Pd3P/SiGe(110) by r²SCAN with HSE06 band edges (remark: this method failed its lab check) => n-SBH 0.75 eV, p-SBH 0.28 eV
monolayer SnS2 on V(110) by r²SCAN+rVV10 with HSE06 band edges (remark: the sheet didn't stay whole; this method failed a lab check: a barrier's change between two contacts, against spectra) => n-SBH 1.161 eV, p-SBH 1.302 eV
Ti5Si4(001) contact on BaHfN2(001) by r²SCAN+rVV10 with HSE06 band edges (remark: this method failed a lab check: a barrier's change between two metals on one substrate) => n-SBH 0.148 eV, p-SBH 1.99 eV
Y2Si2O7(110) with a Na(110) overlayer by r²SCAN+rVV10 with HSE06 band edges => n-SBH 1.16 eV
ZrRuSi on Si(001) by r²SCAN with HSE06 band edges (remark: this method failed its lab check) => n-SBH 0.16 eV, p-SBH 0.96 eV
Au(111)–ML MoSi2N4 interface by r²SCAN+rVV10 with HSE06 band edges (remark: this method failed a lab check: a barrier's change between two contacts, against spectra) => n-SBH 0.832 eV, p-SBH 1.545 eV
VRh3 on Cd2SeTe(001) by r²SCAN with HSE06 band edges (remark: this method failed its lab check) => n-SBH 0.25 eV, p-SBH 0.84 eV
Zr5Ge3(0001) contact on CaIn2P2(0001) by r²SCAN+rVV10 with HSE06 band edges (remark: this method failed a lab check: a barrier's change between two metals on one substrate) => n-SBH 1.00 eV, p-SBH 0.137 eV
NiTe2(0001) contact on triclinic HfZrO4(101) [baddeleyite (-101)] by r²SCAN+rVV10 with HSE06 band edges (remark: this method failed a lab check: a barrier's change between two metals on one substrate) => n-SBH 2.55 eV, p-SBH 2.81 eV
Zn(0001) contact on AlInN2(110) [wurtzite (10-10)] by r²SCAN+rVV10 with HSE06 band edges (remark: this method failed a lab check: a barrier's change between two metals on one substrate) => n-SBH 0.332 eV, p-SBH 2.18 eV
Pd2B(010) contact on GaSb(110) by r²SCAN+rVV10 with HSE06 band edges (remark: this method failed a lab check: a barrier's change between two metals on one substrate) => n-SBH 0.622 eV, p-SBH -0.00781 eV
YPt3(110) contact on BeS(110) by r²SCAN+rVV10 with HSE06 band edges (remark: this method failed a lab check: a barrier's change between two metals on one substrate) => n-SBH 1.70 eV, p-SBH 2.38 eV
amorphous Y0.9Er0.1O1.5 deposited on 4H-SiC by r²SCAN with hybrid band edges (remark: a learned potential made the glass; this method failed a lab check: barrier for electrons; 4f levels left out) => electron injection barrier -0.23 eV
NbSb2(001) contact on AlGaN2(100) [wurtzite (11-20)] by r²SCAN+rVV10 with HSE06 band edges (remark: this method failed a lab check: a barrier's change between two metals on one substrate) => n-SBH 1.85 eV, p-SBH 2.54 eV
ErGa3/AlN(000-1) by r²SCAN with HSE06 band edges (remark: this method failed its lab check; 4f levels left out) => n-SBH 2.14 eV, p-SBH 3.47 eV
Ca-terminated CaSnO3(010) with a CuZn(110) overlayer by r²SCAN+rVV10 with HSE06 band edges => n-SBH 0.92 eV